Simulation summary

r²SCAN gives PdZr<sub>3</sub>S<sub>6</sub> (R-3) a formation enthalpy of -1.59 eV atom⁻¹.
GGA-PBEsol gives α-LiFeO2-type lithium indium oxide a static k value of 23.1.